DFT results

| Formula | Symmetry | Theory | Formation energy per atom [eV/atom] |
|---|---|---|---|
| AgAuO4Sr2 | #12 | r2SCAN meta-GGA | -1.6 |